| formula | space group | case | theory | remark | result |
|---|---|---|---|---|---|
| 4H-NbSe2 | P-6m2 | - | r²SCAN+rVV10 | - | rms displacement along one axis at 298 K (Nb) 0.077 Å; rms displacement along one axis at 298 K (Se) 0.084 Å |
| Pd₂Se₃ | Pmmn, orthorhombic | - | r²SCAN+rVV10 | - | hole mass (along b) 0.20 m_e; hole mass (along c) 2.9 m_e; hole mass (along a) 5.4 m_e |
| Cs₂PtC₂(101̄0) with a SrTiO₃(110) overlayer | - | - | r²SCAN+rVV10 with HSE06 band edges | - | valence offset (film less substrate) -3.23 eV; conduction offset (film less substrate) -1.41 eV |
| CuCo₄InSe₈ | F4̄3m, cubic | - | DFT (r2SCAN) | - | electron effective mass 0.62 m_e |
| YbTl | Pm3̄m, cubic | - | DFT (r2SCAN) | - | elastic constant (C11) 61.2 GPa; elastic constant (C12) 38.1 GPa; elastic constant (C44) 36.1 GPa |
| Nb₂VO₆ | P4₂/mnm, tetragonal | - | DFT (r2SCAN) | - | formation energy -2.82 eV/atom |
| Rb3Ce2PaSe6 | C2/m | - | r²SCAN+rVV10 | - | formation energy -1.85 eV/atom |
| SrCaFeRuO₆ | P2₁, monoclinic | - | DFT (r2SCAN) | - | formation energy -2.18 eV/atom |
| Na₅SbO₅ | C2/c, monoclinic | - | r²SCAN shifted to the HSE06 gap | - | onset of direct absorption at 1 per μm 3.90 eV; calculated onset above band gap 0.49 eV; onset of direct absorption at 10 per μm 4.54 eV; direct absorption at 589 nm 0.00 per μm; efficiency of an ideal solar cell 0.5 μm thick by direct absorption 0.1 % |
| MnCr(PO₄)₂ | P2₁/m, monoclinic | 300 K | r²SCAN+U | - | frequency below which heat is carried in 100 nm grains (50%) 98 cm-1; frequency below which heat is carried in 100 nm grains (90%) 220 cm-1 |
| Ba₂Pt₂Ge | C2/c, monoclinic | - | DFT (r2SCAN) | - | electrons per atom (filled shells, Ge 4p) 3.4; band centre from the Fermi level (filled shells, Ge 4p) -2.91 eV |
| AgGa(SeO₄)₂ | P3̄, trigonal | - | DFT (r2SCAN) | - | hole mass (in the ab plane) 5.3 m_e; hole mass (along c) 21 m_e |
| RbSn2Br5 | I4/mcm | holes | HSE06 + SOC | - | highest power factor over relaxation time (300 K) 13 ×10¹⁰ W/(m K² s); highest power factor over relaxation time (600 K) 21 ×10¹⁰ W/(m K² s); highest power factor over relaxation time (900 K) 23 ×10¹⁰ W/(m K² s) |
| CaAu₂Sn | Fm3̄m, cubic | - | DFT (r2SCAN) | - | colour CIELAB (L*) 89; colour CIELAB (a*) 5; colour CIELAB (b*) 3; colour CIELAB (C*) 6 |
| Mo₂ReSe₆ | Cm, monoclinic | two-dimensional structure, layer count 2 | rVV10 | - | density of states within about 0.2 eV of the Fermi level 0.523 states/eV per atom |
| ordered Hf₀.₅Zr₁.₅Au | P4mm, tetragonal | - | DFT (r2SCAN) | - | field gradient's asymmetry (Hf) 0.00 |
| Cu₂AlBS₄ | I4̄, tetragonal | XPS B 1s signal | hybrid DFT (HSE06) | - | binding energy from the valence band top 189.53 eV |
| Sc₃SbTe₂ | Immm, orthorhombic | (010) slab | r²SCAN+rVV10 | - | work function 3.46 eV |
| PbSnTe₂ | R3m, rhombohedral | fluorine dopant on a tellurium site, site 3a: 0 0 0.77 | r²SCAN+rVV10 with HSE06 band edges | - | transition level above valence band (+1/-1) 0.31 eV; transition level below conduction band (+1/-1) 0.22 eV |
| crystalline NbW on amorphous ZrO2 | - | - | DFT (r2SCAN) | a learned potential made the glass | work function of the parted electrode 4.631 eV; unrelaxed work of separation 3.179 J/m² |
| TlPS2Se2 | C2 | - | DFT (r2SCAN) | - | lowest optical phonon at the zone centre (negative if imaginary) 46.34 cm⁻¹; mean lattice thermal conductivity at 300 K 1.605 W/(m K); mean lattice thermal conductivity at 300 K with a single isotope of each element 1.617 W/(m K) |
| YSc₂Zr | C2/m, monoclinic | - | DFT (r2SCAN) | metallic, and in good metals electrons carry most of the heat | bulk over shear modulus 1.84; longitudinal sound speed 4.65 km/s; transverse sound speed 2.61 km/s; mean sound speed 2.90 km/s; Debye temperature 289 K; minimum lattice thermal conductivity 0.62 W/(m K) |
| C₁₄H₁₉NO₃ | P2₁, monoclinic | - | r²SCAN+rVV10 shifted to the HSE06 gap | - | refractive index at long wavelengths 1.66; electronic permittivity 2.75; refractive index at 589 nm 1.68; birefringence at long wavelengths 0.123; birefringence at 589 nm 0.141; Abbe number 36 |
| TiNi5Cu2 | I4/mmm | - | r²SCAN+rVV10 | - | formation energy -0.19 eV/atom |